DFT results

Task: estimate the r2SCAN+U result for Fe1 O4 W1 (space group Cmmm).
Answer: magnetic moment per formula unit 0.00 μB